First-principles data

formula  space group  theory  result
monoclinic Pt2Ag2Au3  C2/m, No. 12  r2SCAN meta-GGA  volume of the unit cell (Z = 2) 234.2 Å³
monoclinic Rb2PbI4  C2/m, No. 12  HSE06 hybrid DFT  volume of the unit cell 664.8 Å³; number of formula units Z 2
Heusler Ni2HfGa  -  r2SCAN meta-GGA  volume of the unit cell (16 atoms) 218.6 Å³
tetragonal LiCaAsO4  I-4, No. 82  r2SCAN meta-GGA  volume of the unit cell (Z = 2) 171.2 Å³
hexagonal ScI3O9  P63, No. 173  GGA-PBEsol  volume of the unit cell (Z = 2) 397.5 Å³
InGaSbBi  I212121  MACE-MPA-0 (machine-learned potential)  volume of the unit cell (Z = 4) 549.1 Å³
tetragonal RhNi2Sn  P4/mmm, No. 123  PET-OMat-S (machine-learned potential)  volume of the unit cell 55.52 Å³; number of formula units Z 1
orthorhombic Ir6LiAl5  Cmmm, No. 65  GGA-PBEsol  volume of the unit cell 314.5 Å³; number of atoms in the cell 24
CsCl-type RuSi  -  r2SCAN meta-GGA  volume of the unit cell 24.72 Å³; number of formula units Z 1
Hf3NbCo2  P4/mmm  r2SCAN meta-GGA  volume of the unit cell (Z = 1) 101.1 Å³
rhombohedral BeAl9BO16  R3m, No. 160  r2SCAN meta-GGA  volume of the unit cell (hexagonal axes) 718.5 Å³; number of atoms in the cell 81; volume per atom 8.870 Å³
hexagonal Sr2PI  P63/mmc, No. 194  HSEsol  volume of the unit cell (Z = 2) 269.6 Å³; volume per atom 33.70 Å³